DFT (LDA) predicts that A15 W3Si has a cell volume per atom of 14.4 A^3/atom.
DFT-PBEsol predicts that NiCu2Al3 (P4/mmm) has an average DOS within approximately ±0.2 eV of the Fermi level of 0.211 states/eV per atom.